Simulation summary

Calculations on MnIn2O4 [Fd-3m] (temperature: 300) with r²SCAN yield a four-phonon contribution to the total scattering rate of heat-carrying phonons at 300 K (BTE, r2SCAN) of 4.6 % and a r2SCAN BTE mean free path Λ_50 at 50% thermal conductivity accumulation at 300 K of 192.7 nm.